Simulation summary

Formula  Space group  Theory  in-plane (ab) hole effective mass [m0]  Effective mass of holes in the c direction [m0]
I6KNa2Sm  R3  r2SCAN+rVV10  7.8  3.0